DFT results

At the r2SCAN level, LaRhPdSnSb [P4/nmm, No. 129] shows a CIE L* of 70, a CIE a* of 1, a b* value of 3 and a C* (CIELAB color) of 3.
At the r2SCAN+rVV10 level, Ba2RhPt3Bi4 [P-4m2] shows a density of states at the Fermi level with spin-orbit coupling of 0.57 per eV per atom.
At the r2SCAN level, a NbRe(110) slab [Cmmm, No. 65] shows a γ_surf of 3.1 J m-2.
According to r2SCAN, YCuZrS4 [Imma, No. 74] (T/K = 300) has a cubic anharmonic force as a percentage of the harmonic force at classical thermal displacements of 19, a percentage contribution of four-phonon processes to the scattering of heat-carrying phonons of 11 and a coherence contribution to lattice thermal conductivity in percent of 8.
According to r2SCAN+SOC, ordered In0.5Al0.5Sb0.25As0.75 [P-4m2, No. 115] (+0.75% uniaxial strain parallel to [001]) has a calculated E_g^dir of 0.577 eV.
At the HSE06 level, fluorine at the oxygen position (F_{O}) in Bi2OS2 [P4/nmm, No. 129] (remark: further charges may be stable) shows a transition level ε(+1/0) measured from the VBM of 1.28 eV and a transition level ε(+1/0) measured down from the CBM of 0.00 eV.
At the PBEsol level, a BaCoGa6(110) slab [P4/mmm, No. 123] (spin-unpolarized) shows a γ_surf of 1.0 J m-2.
At the HSE06 level, an ordered In0.6Al0.4As0.2Sb0.8(100) slab [C2, No. 5] (thickness t = 5.0 Å) shows a surface electron affinity χ of 3.7 eV.
According to r2SCAN, Sc5Mg2Rh2Pd [P4/mbm] has a minimum Sc–Rh interatomic distance of 2.61 Å, a minimum Sc–Pd interatomic distance of 2.86 Å and a minimum Mg–Rh interatomic distance of 2.98 Å.
At the r2SCAN+rVV10 level, K3BiSe3 [P2_13, No. 198] (T/K = 300) shows a frequency below which phonons contribute 50% of κ_L of 21 cm⁻¹ and a frequency below which phonons contribute 90% of κ_L of 56 cm⁻¹.
At the r2SCAN level, Y3S2 [R-3c, No. 167] shows a N(E_F) of 0.51 per eV per atom.
At the r2SCAN+U level, Ni2P3O10 [P2_1/m, No. 11] shows an energy above the ground-state hull of 66 meV atom⁻¹ and a ρ_calc of 3.63 g/cm³.